First-principles data

rhombohedral ordered MgSe$_{0.5}$Te$_{0.5}$ [R-3m, rhombohedral], (11-20) face, 6.0 Å film / SCAN / surface electron affinity 4.3 eV
orthorhombic MgAlCrO$_{4}$ [Imma, orthorhombic], (001) face, top layer half a plane of Al$_{2}$O$_{4}$, then Mg, from the bulk band edges / DFT-HSE06 / surface electron affinity 3.2 eV
monoclinic NaOH [P2$_{1}$/m, monoclinic], (11-1) face, top layer O, then NaH, from the bulk band edges / DFT-HSE06 / surface electron affinity -0.5 eV
monoclinic C$_{6}$H$_{8}$CdN$_{10}$O$_{4}$ [C2/c, monoclinic], (110) face, top layer H, then N, from the bulk band edges / DFT-HSE06 / surface electron affinity 2.0 eV
rhombohedral InGeTe$_{3}$ [R-3, rhombohedral], (10-17) face, top layer Te, then Te (out of GeTe), Ge (out of GeTe), In, Te and Te, from the bulk band edges / r2SCAN+rVV10 / surface electron affinity 4.6 eV
SnVSbO6 [P42nm], (110) surface, ending in 3 O over Sn2V2Sb2O6, from the bulk band edges / DFT-HSE06 / surface electron affinity 4.7 eV
CaSb10O10S6 [C2/c], (10-1) surface, ending in Sb over S, from the bulk band edges / DFT-HSE06 / surface electron affinity 2.9 eV
pyroxmangite (MnSiO$_{3}$) [P-1, triclinic], (01-1) face, top layer O (out of MnSiO$_{4}$), then Mn, O, MnSiO$_{3}$ (out of MnSiO$_{4}$), O, MnSi, MnO$_{2}$, 2 O, MnSi$_{2}$O$_{2}$, O, MnO$_{3}$ and MnSi$_{2}$, from the bulk band edges / DFT-HSE06 / surface electron affinity 2.6 eV
TcP3 [Pnma], (201) surface, ending in P over P, P and P, from the bulk band edges / DFT-HSE06 / surface electron affinity 4.8 eV
monoclinic Cd$_{3}$Zn$_{3}$S$_{4}$Se$_{2}$ [C2, monoclinic], (100) face, 12.1 Å film / DFT-HSE06 / surface electron affinity 3.8 eV
LuCuS2 [P3m1], (10-12) surface, ending in S over Lu, from the bulk band edges / DFT-r2SCAN / surface electron affinity 3.3 eV
tetragonal KSn$_{2}$Br$_{5}$ [I4/mcm, tetragonal], (102) face, top layer Sn, then Br, from the bulk band edges / r2SCAN+rVV10 / surface electron affinity 3.6 eV